Simulation summary

Calculations on GaZn2AgSe4 in I-42m (bands: hse06, direction: fastest, kelvin: 300, field: 100, length: 50, height: 0.9) with ensemble Monte Carlo (on r2SCAN's valleys corrected by HSE06, with an input set by hand) (remark: with an input chosen by hand) yield a peak drift velocity v_p of electrons of 1.75 10⁷ cm/s, an electric field to reach 90% of the maximum electron drift velocity of 17 kV/cm, an electric field at peak electron drift velocity of 22 kV/cm, a relative decrease in electron velocity between the peak-velocity field and twice that field of 39 %, an electron drift velocity under an applied field of 100 kV/cm of 0.59 10⁷ cm/s and an average carrier energy for electrons under a 100 kV/cm applied field of 0.829 eV.
With ensemble Monte Carlo (on r2SCAN's valleys corrected by HSE06), we obtain for brannerite-type zinc metavanadate in C2/m (remark: with couplings borrowed from higher states, still rising where the simulation ends) a peak drift velocity v_p of electrons of 0.68 10⁷ cm/s.
With ensemble Monte Carlo (on r2SCAN's valleys corrected by HSE06, with an input set by hand), we obtain for Zn3BeS4 in I-42m (bands: hse06, direction: fastest, kelvin: 300, field: 100, length: 50, height: 1.0) (remark: with an input chosen by hand) a peak drift velocity v_p of electrons of 1.90 10⁷ cm/s, an electric field to reach 90% of the maximum electron drift velocity of 77 kV/cm, an electric field at peak electron drift velocity of 100 kV/cm, a relative decrease in electron velocity between the peak-velocity field and twice that field of 28 %, an electron drift velocity under an applied field of 100 kV/cm of 1.90 10⁷ cm/s and an average carrier energy for electrons under a 100 kV/cm applied field of 0.382 eV.
Calculations on AlInBeS4 in I-4 (bands: hse06, direction: fastest, kelvin: 300, field: 100, length: 50) with ensemble Monte Carlo (on r2SCAN's valleys corrected by HSE06) yield a peak drift velocity v_p of electrons of 1.08 10⁷ cm/s, an electric field to reach 90% of the maximum electron drift velocity of 71 kV/cm, a relative decrease in electron velocity between the peak-velocity field and twice that field of 19 %, an electron drift velocity under an applied field of 100 kV/cm of 1.07 10⁷ cm/s, an average carrier energy for electrons under a 100 kV/cm applied field of 0.096 eV and a mean electron velocity over the first 50 nm of travel (E = 100 kV/cm) of 1.06 10⁷ cm/s.
Calculations on kesterite copper magnesium tin selenide (bands: hse06, direction: fastest, kelvin: 300, field: 100, length: 50, height: 0.7) with ensemble Monte Carlo (on r2SCAN's valleys corrected by HSE06, with an input set by hand) (remark: with an input chosen by hand) yield a peak drift velocity v_p of electrons of 1.50 10⁷ cm/s, an electric field to reach 90% of the maximum electron drift velocity of 9.2 kV/cm, an electric field at peak electron drift velocity of 13 kV/cm, a relative decrease in electron velocity between the peak-velocity field and twice that field of 25 %, an electron drift velocity under an applied field of 100 kV/cm of 0.61 10⁷ cm/s and an average carrier energy for electrons under a 100 kV/cm applied field of 0.742 eV.
Calculations on aluminum vanadate in Cmcm (bands: hse06, direction: fastest, kelvin: 300, field: 100, length: 50) with ensemble Monte Carlo (on r2SCAN's valleys corrected by HSE06) (remark: with couplings borrowed from higher states) yield a peak drift velocity v_p of electrons of 0.39 10⁷ cm/s, an electric field to reach 90% of the maximum electron drift velocity of 2300 kV/cm, a relative decrease in electron velocity between the peak-velocity field and twice that field of 0.00 %, an electron drift velocity under an applied field of 100 kV/cm of 0.05 10⁷ cm/s, an average carrier energy for electrons under a 100 kV/cm applied field of 0.043 eV and a mean electron velocity over the first 50 nm of travel (E = 100 kV/cm) of 0.05 10⁷ cm/s.